cubic MnTaMoIr (F-43m, no. 216) by PBEsol → lowest optical phonon at the zone centre (negative if imaginary) 154.4 cm⁻¹
monoclinic strontium cobaltite (SrCoO3) (C2/c, no. 15) by r2SCAN+U → quadrupole coupling size (Co) 139 MHz, highest NQR line (Co) 29.7 MHz